DFT results

According to HSEsol, a F dopant on an O site in monoclinic Zr3C2O in C2/m (1/6 substitution) has a DOS within ~0.4 eV of EF of 0.215 states/eV per atom.
According to DFT-r2SCAN, monoclinic Ba3PtAl10O20 in C2/m has an rms vibrational amplitude of barium along a single axis at T = 298 K of 0.091 Å, an rms vibrational amplitude of platinum along a single axis at T = 298 K of 0.052 Å, an rms vibrational amplitude of aluminum along a single axis at T = 298 K of 0.064 Å and an rms vibrational amplitude of oxygen along a single axis at T = 298 K of 0.082 Å.
At the r2SCAN+rVV10 level, cubic BaO (100) covered by cubic Cu3TaS4 (100) shows a shortest film–substrate distance of 1.83 Å.
At the DFT-r2SCAN level, tetragonal CrPd6Sb in P4/mmm shows a magnetic moment per atom of 0.00 Bohr magnetons per atom.
At the HSEsol level, cubic Co2AlSi in Fm-3m (in the ferromagnetic phase) shows a volume of 10.5 Å^3/atom.
At the DFT-HSE06 level, tetragonal PrAgAl3 in I4mm (+1.5% equibiaxial strain in (100), other strain components zero) shows a DOS within ~0.2 eV of EF of 0.225 states/eV per atom, a spin polarization ratio near the Fermi energy of -3.07 %, a largest on-site spin moment of 2.039 μB, a ΔE vs. the undeformed cell of 4.363 meV per atom and an average of the two in-plane principal stresses (tension taken as positive) of 2.667 GPa.
According to DFT-r2SCAN, tetragonal CaCu6Si2 in P4/mmm has a distance between the nearest copper and silicon atoms of 2.36 Å, a smallest copper–copper separation d_min of 2.49 Å and a distance between the nearest calcium and silicon atoms of 3.12 Å.
According to DFT-r2SCAN, tetragonal Ni2W(CN)8 in I4/mcm has a spin-orbit-corrected cohesive energy E_coh of 5.76 eV atom⁻¹.
At the MACE-MPA-0 (machine-learned potential) level, rhombohedral SrZnGe2O6 in R-3 shows a volume of 13.7 Å^3/atom.
According to r2SCAN+rVV10, tetragonal lanthanum aluminum germanide in I4_1md has a work of adhesion Wad on MgO(001) (r2SCAN+rVV10) of 1.17 J/m2.
According to r2SCAN+rVV10, rhombohedral NaTlB2Cl8 in R-3 has an electron effective mass m* of 2.20 m_0.
At the r2SCAN shifted to the HSE06 gap + SOC level, NaBiSi2O6 in C2/c shows a static index of refraction (electronic only) of 1.82, a high-frequency dielectric constant ε∞ of 3.30, a real part of the complex refractive index at 589 nm of 1.85, a birefringence in the long-wavelength limit of 0.102, a birefringence Δn at 589 nm of 0.113 and a constringence of 33.